Y5NiIn2 in Pbam was studied in DFT-r2SCAN, where its hull distance equals 52 meV per atom, its E_coh equals 4.18 eV per atom, its D(E_F) equals 0.75 per eV per atom, its bare linear specific-heat coefficient γ_b equals 14.16 mJ/(mol K²) and its crystallographic density D_x equals 5.68 g/cm3. Within DFT-r2SCAN, the Ba-Ni-Au compound Ba8NiAu3 in C222, no. 21 is found to have a hull distance of 29 meV per atom, an E_coh of 3.00 eV per atom, a D(E_F) of 0.74 per eV per atom, a bare linear specific-heat coefficient γ_b of 21.0 mJ/(mol K²), a crystallographic density D_x of 5.00 g/cm3 and a ΔH_f (incl. SOC) of -0.399 eV per atom. Within DFT-r2SCAN, the Zr-Cu-Zn compound Zr2CuZn in P4/mmm, no. 123 is found to have a hull distance of 54 meV per atom, an E_coh of 4.38 eV per atom, a D(E_F) of 1.10 per eV per atom, a bare linear specific-heat coefficient γ_b of 10.40 mJ/(mol K²) and a crystallographic density D_x of 7.25 g/cm3. the Y-Ti-Ir-Ga compound Y2TiIr4Ga3 in P-4m2, no. 115 was studied in DFT-r2SCAN, where its hull distance equals 73 meV per atom, its E_coh equals 5.84 eV per atom, its D(E_F) equals 0.49 per eV per atom, its bare linear specific-heat coefficient γ_b equals 11.7 mJ/(mol K²), its crystallographic density D_x equals 11.03 g/cm3 and its ΔH_f (incl. SOC) equals -0.833 eV per atom. Within r2SCAN+rVV10, BiLa4N2Sb2 in C2/m, no. 12 is found to have a hull distance of 89 meV per atom, an E_coh of 5.19 eV per atom, a D(E_F) of 0.18 per eV per atom, a bare linear specific-heat coefficient γ_b of 3.78 mJ/(mol K²), a crystallographic density D_x of 6.75 g/cm3 and a ΔH_f (incl. SOC) of -1.345 eV per atom. Within DFT-r2SCAN, the Ba-Au-Al compound BaAu2Al in P63/mmc, no. 194 is found to have a hull distance of 62 meV per atom, an E_coh of 3.79 eV per atom, a D(E_F) of 0.40 per eV per atom, a bare linear specific-heat coefficient γ_b of 3.76 mJ/(mol K²), a crystallographic density D_x of 9.00 g/cm3 and a ΔH_f (incl. SOC) of -0.693 eV per atom. Within DFT-r2SCAN, the Co-Al compound CoAl2 in I4/mmm, no. 139 is found to have a hull distance of 49 meV per atom, an E_coh of 4.36 eV per atom, a D(E_F) of 0.20 per eV per atom, a bare linear specific-heat coefficient γ_b of 1.41 mJ/(mol K²) and a crystallographic density D_x of 4.88 g/cm3. the Hf-Ti-Al compound HfTi2Al2 in P4/mbm, no. 127 was studied in DFT-r2SCAN, where its hull distance equals 65 meV per atom, its E_coh equals 4.94 eV per atom, its D(E_F) equals 0.57 per eV per atom, its bare linear specific-heat coefficient γ_b equals 6.70 mJ/(mol K²), its crystallographic density D_x equals 6.14 g/cm3 and its ΔH_f (incl. SOC) equals -0.359 eV per atom. the Ru-Rh-Ga-Sn compound RuRhGaSn in F-43m, no. 216 was studied in DFT-r2SCAN, where its hull distance equals 92 meV per atom, its E_coh equals 4.81 eV per atom, its D(E_F) equals 0.36 per eV per atom, its bare linear specific-heat coefficient γ_b equals 3.40 mJ/(mol K²), its crystallographic density D_x equals 10.78 g/cm3 and its ΔH_f (incl. SOC) equals -0.350 eV per atom. Within DFT-r2SCAN, the Ca-Zn-Ga compound Ca3Zn2Ga in P4/mmm, no. 123 is found to have a hull distance of 45 meV per atom, an E_coh of 2.32 eV per atom, a D(E_F) of 0.48 per eV per atom, a bare linear specific-heat coefficient γ_b of 6.78 mJ/(mol K²) and a crystallographic density D_x of 3.64 g/cm3. Pt6GaSn in I-42m was studied in DFT-r2SCAN, where its hull distance equals 14 meV per atom, its E_coh equals 5.45 eV per atom, its D(E_F) equals 0.50 per eV per atom, its bare linear specific-heat coefficient γ_b equals 9.52 mJ/(mol K²), its crystallographic density D_x equals 18.03 g/cm3 and its ΔH_f (incl. SOC) equals -0.390 eV per atom. the copper nickel selenide Cu3NiSe4 in I-42m, no. 121 was studied in DFT-r2SCAN, where its hull distance equals 47 meV per atom, its E_coh equals 3.52 eV per atom, its D(E_F) equals 0.71 per eV per atom, its bare linear specific-heat coefficient γ_b equals 13.44 mJ/(mol K²) and its crystallographic density D_x equals 5.89 g/cm3. Within DFT-r2SCAN, Y3Zn2Al in P-3m1 is found to have a hull distance of 5 meV per atom, an E_coh of 3.56 eV per atom, a D(E_F) of 0.70 per eV per atom, a bare linear specific-heat coefficient γ_b of 9.96 mJ/(mol K²) and a crystallographic density D_x of 5.11 g/cm3. Within DFT-r2SCAN, the Nb-Cr-Fe compound Nb2CrFe in P4/mmm, no. 123 is found to have a hull distance of 124 meV per atom, an E_coh of 5.15 eV per atom, a D(E_F) of 0.63 per eV per atom, a bare linear specific-heat coefficient γ_b of 5.88 mJ/(mol K²) and a crystallographic density D_x of 8.31 g/cm3. the Ta-Ga-Al compound Ta2Ga3Al3 in P-4m2, no. 115 was studied in DFT-r2SCAN, where its hull distance equals 0.0 meV per atom, its E_coh equals 4.72 eV per atom, its D(E_F) equals 0.13 per eV per atom, its bare linear specific-heat coefficient γ_b equals 2.48 mJ/(mol K²), its crystallographic density D_x equals 8.69 g/cm3 and its ΔH_f (incl. SOC) equals -0.317 eV per atom. Within DFT-r2SCAN, the lanthanum tin phosphide La10Sn3P3 in P-62m, no. 189 is found to have a hull distance of 123 meV per atom, an E_coh of 4.69 eV per atom, a D(E_F) of 0.78 per eV per atom, a bare linear specific-heat coefficient γ_b of 29.4 mJ/(mol K²), a crystallographic density D_x of 6.18 g/cm3 and a ΔH_f (incl. SOC) of -0.990 eV per atom.